Compound; Space group; Theory; Magnetic moment [μB per formula unit]
SrLaGaO4; P212121; DFT-r2SCAN; 0.00
orthorhombic MnBr2·2H2O; Immm, #71; r2SCAN+rVV10; 0.00
tetragonal Lu2GeTe; I4_1/amd, #141; r2SCAN+rVV10; 0.00
orthorhombic MnRuAs; Pnma, #62; DFT-r2SCAN; 0.00